Formula  Symmetry  Case  Functional  Result
Co5Cu4Ni  P3m1  -  SevenNet-0 (machine-learned potential)  Hill-averaged shear modulus GH 47.21 GPa; aggregate Young's modulus Y (VRH) 129.4 GPa; elastic stiffness constant C11 254.0 GPa; elastic stiffness constant C12 160.8 GPa; elastic stiffness constant C13 103.3 GPa; elastic stiffness constant C33 263.9 GPa
N5Ta2V2Zr  P3m1  -  PET-OMAD-S (machine-learned potential)  Hill-averaged shear modulus GH 197.0 GPa; aggregate Young's modulus Y (VRH) 482.9 GPa; elastic stiffness constant C11 544.0 GPa; elastic stiffness constant C12 145.7 GPa; elastic stiffness constant C13 141.5 GPa; elastic stiffness constant C33 708.8 GPa
AsMg4P2Rb  P4/mmm  -  PET-OMat-S (machine-learned potential)  Hill-averaged shear modulus GH 15.60 GPa; aggregate Young's modulus Y (VRH) 39.55 GPa; elastic stiffness constant C11 86.31 GPa; elastic stiffness constant C12 12.92 GPa; elastic stiffness constant C13 6.90 GPa; elastic stiffness constant C33 43.97 GPa
CuHfSc  P4/mmm  -  PBEsol  Hill-averaged shear modulus GH 35.69 GPa; aggregate Young's modulus Y (VRH) 95.62 GPa; elastic stiffness constant C11 146.5 GPa; elastic stiffness constant C12 64.46 GPa; elastic stiffness constant C13 86.81 GPa; elastic stiffness constant C33 125.8 GPa
MgNbNiRu  F-43m  -  SevenNet-l3i5 (machine-learned potential)  Hill-averaged shear modulus GH 41.94 GPa; aggregate Young's modulus Y (VRH) 116.5 GPa; elastic stiffness constant C11 212.9 GPa; elastic stiffness constant C12 154.7 GPa; elastic stiffness constant C44 53.56 GPa; Voigt-Reuss-Hill Poisson ratio ν_VRH 0.389
Ga7P3As3Sb  R3m  -  PBEsol  Hill-averaged shear modulus GH 42.03 GPa; aggregate Young's modulus Y (VRH) 105.2 GPa; elastic stiffness constant C11 132.3 GPa; elastic stiffness constant C12 44.36 GPa; elastic stiffness constant C13 34.47 GPa; elastic stiffness constant C33 144.4 GPa
Cu2GaInNi4  I4/mmm  -  PET-OMat-S (machine-learned potential)  Hill-averaged shear modulus GH 68.26 GPa; aggregate Young's modulus Y (VRH) 178.6 GPa; elastic stiffness constant C11 243.2 GPa; elastic stiffness constant C12 89.33 GPa; elastic stiffness constant C13 132.3 GPa; elastic stiffness constant C33 201.8 GPa
ORb2  Fm-3m  with the lattice vectors of K2O  r²SCAN  Hill-averaged shear modulus GH 18.18 GPa; aggregate Young's modulus Y (VRH) 49.52 GPa; elastic stiffness constant C11 110.6 GPa; elastic stiffness constant C12 34.33 GPa; elastic stiffness constant C44 10.51 GPa
Co4CrGe4Mn3  C2/m  -  PET-OMat-S (machine-learned potential)  Hill-averaged shear modulus GH 60.84 GPa; aggregate Young's modulus Y (VRH) 160.5 GPa; frequency of the highest optical mode at Γ in the computed cell 297.9 cm⁻¹; energy relative to the composition-weighted average of MnCoGe and CrCoGe in their P63/mmc forms 0.005 meV atom⁻¹; Voigt-Reuss-Hill Poisson ratio ν_VRH 0.319; polycrystalline longitudinal elastic wave velocity vl 5.238 km/s
NNp  P63mc  -  PET-OMat-S (machine-learned potential)  Hill-averaged shear modulus GH 45.04 GPa; aggregate Young's modulus Y (VRH) 120.2 GPa; E − E_rocksalt 262.3 meV atom⁻¹; Voigt-Reuss-Hill Poisson ratio ν_VRH 0.335; polycrystalline longitudinal elastic wave velocity vl 3.983 km/s; aggregate shear-wave velocity VS 1.986 km/s
Al2AsGa2PSb2  C2  -  revPBE0+SOC  Hill-averaged shear modulus GH 40.66 GPa; aggregate Young's modulus Y (VRH) 100.9 GPa; frequency of the highest optical mode at Γ in the computed cell 403.0 cm⁻¹; energy relative to the composition-weighted average of Ga2Al2PAs3 and Ga2Al2PSb3 in their Fmm2 forms 6.618 meV atom⁻¹; Voigt-Reuss-Hill Poisson ratio ν_VRH 0.241; calculated Vickers hardness (empirical relation) 6.139 GPa
La4PSnTe2  P2/m  -  MACE-MPA-0 (machine-learned potential)  Hill-averaged shear modulus GH 30.82 GPa; aggregate Young's modulus Y (VRH) 77.41 GPa; Voigt-Reuss-Hill Poisson ratio ν_VRH 0.256; polycrystalline longitudinal elastic wave velocity vl 3.946 km/s; aggregate shear-wave velocity VS 2.260 km/s; Debye temperature derived from elastic moduli 232.9 K
PdAu3Al  C2/m  -  SevenNet-0 (machine-learned potential)  Hill-averaged shear modulus GH 12.54 GPa; aggregate Young's modulus Y (VRH) 36.40 GPa; Voigt-Reuss-Hill Poisson ratio ν_VRH 0.452; polycrystalline longitudinal elastic wave velocity vl 3.162 km/s; aggregate shear-wave velocity VS 0.940 km/s; Debye temperature derived from elastic moduli 124.2 K
Cu2GaNi3  Cmmm  -  MACE-MPA-0 (machine-learned potential)  Hill-averaged shear modulus GH 67.61 GPa; aggregate Young's modulus Y (VRH) 177.8 GPa; Voigt-Reuss-Hill Poisson ratio ν_VRH 0.314; polycrystalline longitudinal elastic wave velocity vl 5.315 km/s; aggregate shear-wave velocity VS 2.765 km/s; Debye temperature derived from elastic moduli 406.1 K
AlBiCd2O6  R3  -  MACE-MPA-0 (machine-learned potential)  Hill-averaged shear modulus GH 41.33 GPa; aggregate Young's modulus Y (VRH) 111.8 GPa; elastic stiffness constant C11 235.2 GPa; elastic stiffness constant C12 113.1 GPa; elastic stiffness constant C13 76.89 GPa; elastic stiffness constant C33 165.0 GPa
GaPt3Sc4  R-3m  -  PET-OMat-S (machine-learned potential)  Hill-averaged shear modulus GH 29.98 GPa; aggregate Young's modulus Y (VRH) 83.02 GPa; elastic stiffness constant C11 175.8 GPa; elastic stiffness constant C12 99.25 GPa; elastic stiffness constant C13 85.56 GPa; elastic stiffness constant C33 185.3 GPa
Au2Ca2Mg  Immm  -  PET-OMat-S (machine-learned potential)  Hill-averaged shear modulus GH 21.50 GPa; aggregate Young's modulus Y (VRH) 56.43 GPa; Voigt-Reuss-Hill Poisson ratio ν_VRH 0.312; polycrystalline longitudinal elastic wave velocity vl 3.448 km/s; aggregate shear-wave velocity VS 1.801 km/s; Debye temperature derived from elastic moduli 205.2 K
GeSnY2  C2/m  superlattice with a 2 + 2 repeat  PET-MAD-S 1.6 (machine-learned potential)  Hill-averaged shear modulus GH 42.07 GPa; aggregate Young's modulus Y (VRH) 104.0 GPa; Voigt-Reuss-Hill Poisson ratio ν_VRH 0.236; polycrystalline longitudinal elastic wave velocity vl 4.482 km/s; aggregate shear-wave velocity VS 2.635 km/s; Debye temperature derived from elastic moduli 296.2 K
Cd4KSb3  P4/mmm  -  LDA  Hill-averaged shear modulus GH 4.28 GPa; aggregate Young's modulus Y (VRH) 12.31 GPa; elastic stiffness constant C11 56.92 GPa; elastic stiffness constant C12 18.47 GPa; elastic stiffness constant C13 26.64 GPa; elastic stiffness constant C33 44.75 GPa
Ge3S8Si  P1  -  rVV10  Hill-averaged shear modulus GH 9.22 GPa; aggregate Young's modulus Y (VRH) 23.79 GPa; frequency of the highest optical mode at Γ in the computed cell 518.8 cm⁻¹; energy relative to the composition-weighted average of SiS2 and GeS2 in their P21/c forms 0.853 meV atom⁻¹; Voigt-Reuss-Hill Poisson ratio ν_VRH 0.290
HfS4Ti  Imma  -  MACE-MPA-0 (machine-learned potential)  Hill-averaged shear modulus GH 28.61 GPa; aggregate Young's modulus Y (VRH) 71.96 GPa; frequency of the highest optical mode at Γ in the computed cell 333.7 cm⁻¹; Voigt-Reuss-Hill Poisson ratio ν_VRH 0.258; polycrystalline longitudinal elastic wave velocity vl 4.403 km/s; aggregate shear-wave velocity VS 2.516 km/s
Al5Rh2Ta  I4/mmm  -  PET-OMat-S (machine-learned potential)  Hill-averaged shear modulus GH 78.50 GPa; aggregate Young's modulus Y (VRH) 198.9 GPa; elastic stiffness constant C11 229.5 GPa; elastic stiffness constant C12 105.1 GPa; elastic stiffness constant C13 103.7 GPa; elastic stiffness constant C33 200.0 GPa
CoGeIrMn  F-43m  -  PET-OMat-S (machine-learned potential)  Hill-averaged shear modulus GH 68.11 GPa; aggregate Young's modulus Y (VRH) 182.2 GPa; elastic stiffness constant C11 243.2 GPa; elastic stiffness constant C12 158.1 GPa; elastic stiffness constant C44 93.38 GPa; Voigt-Reuss-Hill Poisson ratio ν_VRH 0.337
CoCu6Al  P4/mmm  -  PET-OMat-S (machine-learned potential)  Hill-averaged shear modulus GH 57.02 GPa; aggregate Young's modulus Y (VRH) 150.8 GPa; Voigt-Reuss-Hill Poisson ratio ν_VRH 0.323; polycrystalline longitudinal elastic wave velocity vl 5.174 km/s; aggregate shear-wave velocity VS 2.649 km/s; Debye temperature derived from elastic moduli 386.6 K